Formula; Space group; Functional; Energy above hull [meV/atom]; Cohesive energy [eV/atom]; States at Fermi level [per eV per atom]; Unenhanced Sommerfeld coefficient [mJ/(mol K²)]; Density [g/cm³]
orthorhombic CeRhSb; No. 62; r²SCAN; 0.0; 5.07; 0.98; 6.93; 8.95